At the r2SCAN level, NpPuO4 (R-3m) shows an energy above hull of 0.0 meV/atom, a cohesive energy of 6.80 eV/atom and a density of 11.42 g/cm³. At the r²SCAN+rVV10 level, PtO2N2 (R-3m) shows an energy above hull of 73 meV/atom, a cohesive energy of 4.63 eV/atom, a density of 6.33 g/cm³ and a formation energy with spin-orbit coupling of -0.365 eV/atom.